Calculated properties

CoCuZnGa intermetallic (P4mm) by r²SCAN → ρλ product along the least favorable axis 14.3 ×10⁻¹⁶ Ω m²
ScZrPd₂ intermetallic (P4/mmm) by r²SCAN → ρλ product along the least favorable axis 9.94 ×10⁻¹⁶ Ω m²
CuAu₆Al intermetallic (I4/mmm) by r²SCAN → ρλ product along the least favorable axis 16.7 ×10⁻¹⁶ Ω m²
V4RuIr5 (P4/mmm) by r²SCAN → ρλ product along the least favorable axis 12.1 ×10⁻¹⁶ Ω m²